Computed values

crystal  symmetry  functional  result
Y2MgRh2  Immm  r2SCAN  reflectance (450 nm) 47 %; reflectance (550 nm) 47 %; reflectance (633 nm) 51 %; reflectance (650 nm) 51 %
monoclinic GeAs  -  r2SCAN and r2SCAN+rVV10  highest polar longitudinal frequency 302 cm-1
Ca3Mn2Ge3O12  I41/a  r2SCAN+U  net moment 0.00 μB/atom
Pnma SrCaSn(100) on R-3m Sr3P2O8(0001)  -  r2SCAN+rVV10 with HSE06 band edges  valence offset (film less substrate) 4.88 eV; conduction offset (film less substrate) -2.03 eV